Calculated properties

HSE06 run on cubic FeSe2 finished: theoretical minimum direct energy gap = 1.52 eV